Simulation summary

Within r2SCAN+rVV10, OsKBr6 in C2/c is found to have a calculated least direct gap of 0.88 eV and a calculated band gap with spin-orbit coupling of 0.68 eV.
Ga2Si2S7 in C2/m was studied in r2SCAN meta-GGA, where its elastic Debye temperature equals 326.1 K.
VCrS3 in P21/m was studied in r2SCAN meta-GGA, where its rms displacement along one axis at 0 K (Cr) equals 0.041 Å, its rms displacement along one axis at 0 K (V) equals 0.044 Å and its rms displacement along one axis at 0 K (S) equals 0.048 Å.
Ag5SbS4Br2 in Amm2 was studied in r2SCAN shifted to the HSE06 gap, where its refractive index at 589 nm (along a) equals 2.92, its refractive index at 589 nm (along b) equals 2.91 and its refractive index at 589 nm (along c) equals 2.94.